[PET-OMAD-S (machine-learned potential)] TlYS₂ (space group R3̄m, #166): mean atomic volume = 25.0 Å³/atom